Simulation summary

At the r2SCAN level, the (10-12) facet of Sn2Ag2ScY (No. 156) (terminated by Ag over Sn) shows a vacuum work function of 4.0 eV.
At the TM level, the point defect Al_Si in a sheet of SiTe2 (1 in 8) shows a vacuum work function of 5.2 eV.
According to r2SCAN, the (010) facet of MoZrO4 (No. 65) has a vacuum work function of 5.1 eV.
At the r2SCAN level, the (100) facet of Ni9Nb2Ta (No. 139) (no spin) shows a vacuum work function of 4.5 eV.
At the r2SCAN level, the (110) surface of Nb3Si2 (P4/mbm) (ending in half a plane of Si over Nb) shows a vacuum work function of 4.4 eV.
At the LDA level, a sheet of ZnSnO3 (two layers, parallel, O over O) (remark: doubtful) shows a vacuum work function of 5.6 eV.
At the r2SCAN level, the (100) surface of YPtSi (Pnma) (ending in Si over Pt) shows a vacuum work function of 5.0 eV.
According to r2SCAN, the (100) facet of SnNi2Zr2 (No. 136) (no spin) has a vacuum work function of 3.6 eV.